AlAs0.9375P0.0625/GaAs on GaAs(001) by HSE06+SOC → conduction band offset Ec(second layer) − Ec(first layer) -0.067 eV, valence band offset Ev(first layer) − Ev(second layer) -0.615 eV, calculated energy gap of the first layer 1.987 eV, calculated energy gap of the second layer 1.304 eV
Al₀.₂₅Ga₀.₇₅As₀.₆₂₅P₀.₃₇₅/Al₀.₂₅Ga₀.₇₅As heterostructure, pseudomorphic on GaAs(001) by HSE06+SOC → conduction band offset Ec(second layer) − Ec(first layer) -0.113 eV, valence band offset Ev(first layer) − Ev(second layer) -0.111 eV, calculated energy gap of the first layer 1.847 eV, calculated energy gap of the second layer 1.623 eV
In₀.₄₃₇₅Ga₀.₅₆₂₅As/AlAs₀.₆₂₅Sb₀.₃₇₅ heterostructure, pseudomorphic on In₀.₈₁₂₅Ga₀.₁₈₇₅P(001) by HSE06+SOC → conduction band offset Ec(second layer) − Ec(first layer) 0.705 eV, valence band offset Ev(first layer) − Ev(second layer) 0.083 eV, calculated energy gap of the first layer 0.729 eV, calculated energy gap of the second layer 1.517 eV
Hg₀.₃₇₅Mg₀.₆₂₅Te/InSb heterostructure, pseudomorphic on InSb(110) by HSE06+SOC (remark: this method failed a lab check: barrier for electrons) → conduction band offset Ec(second layer) − Ec(first layer) -0.492 eV
In₀.₃₁₂₅Ga₀.₆₈₇₅As₀.₁₈₇₅Sb₀.₈₁₂₅/In₀.₁₂₅Ga₀.₈₇₅Sb heterostructure, pseudomorphic on GaSb(001) by HSE06+SOC → conduction band offset Ec(second layer) − Ec(first layer) 0.233 eV, valence band offset Ev(first layer) − Ev(second layer) -0.0726 eV, calculated energy gap of the first layer 0.292 eV, calculated energy gap of the second layer 0.453 eV
β-Ga₂O₃/β-Al₀.₇₅In₀.₂₅GaO₃ heterostructure, pseudomorphic on β-AlGaO₃(001) by a dielectric-dependent hybrid+SOC → conduction band offset Ec(second layer) − Ec(first layer) 0.404 eV, calculated energy gap of the first layer 5.256 eV, calculated energy gap of the second layer 5.632 eV
In₀.₈₁₂₅Ga₀.₁₈₇₅As₀.₈₇₅Sb₀.₁₂₅/In₀.₁₂₅Al₀.₈₇₅As₀.₁₂₅Sb₀.₈₇₅ heterostructure, pseudomorphic on InAs(001) by HSE06+SOC → conduction band offset Ec(second layer) − Ec(first layer) 1.34 eV, valence band offset Ev(first layer) − Ev(second layer) -0.107 eV, calculated energy gap of the first layer 0.177 eV, calculated energy gap of the second layer 1.41 eV
In₀.₅₆₂₅Al₀.₄₃₇₅As₀.₈₇₅Sb₀.₁₂₅/In₀.₃₁₂₅Ga₀.₆₈₇₅As₀.₂₅Sb₀.₇₅ heterostructure, pseudomorphic on InAs(001) by HSE06+SOC → conduction band offset Ec(second layer) − Ec(first layer) 0.032 eV, valence band offset Ev(first layer) − Ev(second layer) -0.533 eV, calculated energy gap of the first layer 0.814 eV, calculated energy gap of the second layer 0.313 eV